Calculated properties

tetragonal yttrium tantalate (#141) by r²SCAN => electron effective mass 0.63 mₑ
Ga(010) on YVO4(100) (zircon structure) by r2SCAN+rVV10 (remark: this method failed a lab check: a work of adhesion's change between two substrates) => ideal work of separation 0.600 J/m², adhesion energy Wad (capped at twice the metal's surface energy) 0.601 J/m², Young's contact angle 123 degrees